DFT results

* Ge$_{7}$Si$_{9}$ (P1): r²SCAN DOS effective mass m$_{d}$* of the conduction band 1.1 mₑ, effective density of states in the conduction band at 300 K 2.9e+19 per cm³, ΔE to next CB 0.03 eV, m$_{h}$* 0.27 mₑ, m$_{dh}$* 0.62 mₑ, effective density of states in the valence band at 300 K 1.2e+19 per cm³
* BaClO$_{3}$V (Pnma): r²SCAN DOS effective mass m$_{d}$* of the conduction band 3.8 mₑ, effective density of states in the conduction band at 300 K 1.8e+20 per cm³, ΔE to next CB 0.00 eV, m$_{h}$* 3.6 mₑ, m$_{dh}$* 8.2 mₑ, effective density of states in the valence band at 300 K 5.9e+20 per cm³
* alluaudite-type Fe$_{3}$Na$_{2}$O$_{12}$P$_{3}$: r2SCAN+U DOS effective mass m$_{d}$* of the conduction band 13 mₑ, effective density of states in the conduction band at 300 K 1.2e+21 per cm³, energy offset of the next same-spin conduction band 0.01 eV, m$_{h}$* 15 mₑ, m$_{dh}$* 11 mₑ, effective density of states in the valence band at 300 K 8.9e+20 per cm³
* titanium disulfide (R$\bar{3}$m): r2SCAN+rVV10 DOS effective mass m$_{d}$* of the conduction band 1.9 mₑ, effective density of states in the conduction band at 300 K 6.3e+19 per cm³, ΔE to next CB 0.12 eV, m$_{h}$* 0.26 mₑ, m$_{dh}$* 0.76 mₑ, effective density of states in the valence band at 300 K 1.7e+19 per cm³
* Fr2PtCl6 (Fm-3m): r2SCAN+rVV10 DOS effective mass m$_{d}$* of the conduction band 1.9 mₑ, effective density of states in the conduction band at 300 K 6.8e+19 per cm³, ΔE to next CB 0.54 eV, m$_{h}$* 12 mₑ, m$_{dh}$* 26 mₑ, effective density of states in the valence band at 300 K 3.4e+21 per cm³
* IIrO$_{6}$Tl (P312): r²SCAN DOS effective mass m$_{d}$* of the conduction band 7.2 mₑ, effective density of states in the conduction band at 300 K 4.8e+20 per cm³, energy offset of the next same-spin conduction band 1.40 eV, m$_{h}$* 3.6 mₑ, m$_{dh}$* 3.9 mₑ, effective density of states in the valence band at 300 K 1.9e+20 per cm³
* CrF$_{6}$Rb (R$\bar{3}$): r2SCAN+U DOS effective mass m$_{d}$* of the conduction band 12 mₑ, effective density of states in the conduction band at 300 K 1.1e+21 per cm³, energy offset of the next same-spin conduction band 0.00 eV, separation between the spin-up and spin-down conduction band minima 0.90 eV, m$_{h}$* 15 mₑ, m$_{dh}$* 12 mₑ
* C$_{6}$H$_{10}$Ba$_{2}$O$_{12}$S$_{2}$ (P2$_{1}$/m): r2SCAN+rVV10 DOS effective mass m$_{d}$* of the conduction band 8.0 mₑ, effective density of states in the conduction band at 300 K 5.7e+20 per cm³, ΔE to next CB 0.00 eV, m$_{h}$* 23 mₑ, m$_{dh}$* 11 mₑ, effective density of states in the valence band at 300 K 9.2e+20 per cm³
* Ba2PuPoO6 (C2/m): r²SCAN DOS effective mass m$_{d}$* of the conduction band 2.3 mₑ, effective density of states in the conduction band at 300 K 8.5e+19 per cm³, energy offset of the next same-spin conduction band 0.25 eV, separation between the spin-up and spin-down conduction band minima 1.10 eV, m$_{h}$* 2.2 mₑ, m$_{dh}$* 1.4 mₑ
* As$_{3}$LaO$_{9}$ (C222$_{1}$): r²SCAN DOS effective mass m$_{d}$* of the conduction band 0.66 mₑ, effective density of states in the conduction band at 300 K 1.4e+19 per cm³, ΔE to next CB 0.80 eV, m$_{h}$* 3.2 mₑ, m$_{dh}$* 7.5 mₑ, effective density of states in the valence band at 300 K 5.1e+20 per cm³
* K6CoSe4 (P63mc): r2SCAN+rVV10 DOS effective mass m$_{d}$* of the conduction band 2.1 mₑ, effective density of states in the conduction band at 300 K 7.4e+19 per cm³, energy offset of the next same-spin conduction band 0.17 eV, m$_{h}$* 22 mₑ, m$_{dh}$* 15 mₑ, effective density of states in the valence band at 300 K 1.5e+21 per cm³
* scheelite-type potassium pertechnetate: r²SCAN DOS effective mass m$_{d}$* of the conduction band 3.3 mₑ, effective density of states in the conduction band at 300 K 1.5e+20 per cm³, ΔE to next CB 0.05 eV, m$_{h}$* 7.7 mₑ, m$_{dh}$* 16 mₑ, effective density of states in the valence band at 300 K 1.6e+21 per cm³
* CaO$_{8}$P$_{2}$Ru (C2/m): r²SCAN DOS effective mass m$_{d}$* of the conduction band 14 mₑ, effective density of states in the conduction band at 300 K 1.4e+21 per cm³, energy offset of the next same-spin conduction band 0.04 eV, m$_{h}$* 9.0 mₑ, m$_{dh}$* 8.0 mₑ, effective density of states in the valence band at 300 K 5.7e+20 per cm³
* BaCaCdAs2 (Cmc21): r2SCAN+rVV10 DOS effective mass m$_{d}$* of the conduction band 0.52 mₑ, effective density of states in the conduction band at 300 K 9.5e+18 per cm³, ΔE to next CB 0.18 eV, m$_{h}$* 0.48 mₑ, m$_{dh}$* 0.65 mₑ, effective density of states in the valence band at 300 K 1.3e+19 per cm³
* alpha-cesium antimony chloride (P$\bar{3}$m1): r2SCAN+rVV10 DOS effective mass m$_{d}$* of the conduction band 2.6 mₑ, effective density of states in the conduction band at 300 K 1e+20 per cm³, ΔE to next CB 0.00 eV, m$_{h}$* 0.90 mₑ, m$_{dh}$* 1.1 mₑ, effective density of states in the valence band at 300 K 2.7e+19 per cm³
* C5H6NO3P (Pna21): r2SCAN+rVV10 DOS effective mass m$_{d}$* of the conduction band 3.3 mₑ, effective density of states in the conduction band at 300 K 1.5e+20 per cm³, ΔE to next CB 0.00 eV, m$_{h}$* 7.3 mₑ, m$_{dh}$* 11 mₑ, effective density of states in the valence band at 300 K 9.8e+20 per cm³
* CdFO$_{4}$Re (C2/m): r²SCAN DOS effective mass m$_{d}$* of the conduction band 9.6 mₑ, effective density of states in the conduction band at 300 K 7.5e+20 per cm³, ΔE to next CB 0.10 eV, m$_{h}$* 3.5 mₑ, m$_{dh}$* 6.9 mₑ, effective density of states in the valence band at 300 K 4.5e+20 per cm³
* AsBa$_{2}$GaO (P2$_{1}$/m): r2SCAN+rVV10 DOS effective mass m$_{d}$* of the conduction band 0.28 mₑ, effective density of states in the conduction band at 300 K 3.7e+18 per cm³, ΔE to next CB 0.71 eV, m$_{h}$* 0.55 mₑ, m$_{dh}$* 1.4 mₑ, effective density of states in the valence band at 300 K 4e+19 per cm³
* C$_{9}$H$_{10}$ClNO$_{5}$S (P$\bar{1}$): r2SCAN+rVV10 DOS effective mass m$_{d}$* of the conduction band 5.7 mₑ, effective density of states in the conduction band at 300 K 3.5e+20 per cm³, ΔE to next CB 0.02 eV, m$_{h}$* 7.9 mₑ, m$_{dh}$* 6.1 mₑ, effective density of states in the valence band at 300 K 3.8e+20 per cm³
* TlCeSn2Br8 (P2/m): r2SCAN+U DOS effective mass m$_{d}$* of the conduction band 9.3 mₑ, effective density of states in the conduction band at 300 K 7.1e+20 per cm³, energy offset of the next same-spin conduction band 0.00 eV, separation between the spin-up and spin-down conduction band minima 0.48 eV, m$_{dh}$* 19 mₑ, effective density of states in the valence band at 300 K 2.1e+21 per cm³
* Br$_{4}$LiMnTl (I$\bar{4}$): r2SCAN+U+rVV10 DOS effective mass m$_{d}$* of the conduction band 14 mₑ, effective density of states in the conduction band at 300 K 1.3e+21 per cm³, energy offset of the next same-spin conduction band 0.08 eV, m$_{h}$* 1.8 mₑ, m$_{dh}$* 1.5 mₑ, effective density of states in the valence band at 300 K 4.4e+19 per cm³
* Rb3CeNp2S6 (C2/m): r2SCAN+rVV10 DOS effective mass m$_{d}$* of the conduction band 0.81 mₑ, effective density of states in the conduction band at 300 K 1.8e+19 per cm³, energy offset of the next same-spin conduction band 0.19 eV, separation between the spin-up and spin-down conduction band minima 0.32 eV, m$_{h}$* 18 mₑ, m$_{dh}$* 10 mₑ
* cesium selenide (Fdd2): r2SCAN+rVV10 DOS effective mass m$_{d}$* of the conduction band 0.32 mₑ, effective density of states in the conduction band at 300 K 4.6e+18 per cm³, ΔE to next CB 0.89 eV, m$_{h}$* 5.5 mₑ, m$_{dh}$* 14 mₑ, effective density of states in the valence band at 300 K 1.3e+21 per cm³